At the PET-OMAD-S (machine-learned potential) level, MoW3Os2Te8 (P1) shows a volume of the conventional unit cell (14 atoms) of 347.7 Å³ and a volume per atom of 24.84 Å³.
At the PBEsol level, Cs₄ORb₂Te₂ (No. 12) shows a unit cell volume of 705.5 Å³, a number of formula units Z of 2 and a volume per atom of 39.19 Å³.
At the PET-OMat-S (machine-learned potential) level, CoNi₂PtSi₂ (No. 99) shows a volume of the unit cell of 72.95 Å³ and a number of formula units Z of 1.
According to LDA, BiO₆Pb₂Ta (No. 148) has a conventional cell volume (hexagonal axes, 30 atoms) of 435.1 Å³.
At the r2SCAN level, GeLaRu (No. 129) shows a volume of the unit cell of 133.2 Å³ and a number of formula units Z of 2.
At the PBEsol level, ScInAlN3 (P-3m1) shows a unit cell volume (Z = 2) of 128.0 Å³.
According to r2SCAN, AgAlBe₃O₅ (No. 160) has a unit cell volume (hexagonal axes) of 253.2 Å³ and a number of atoms in the cell of 30.
According to r2SCAN, rock-salt ClK has a conventional cell volume (8 atoms) of 249.0 Å³.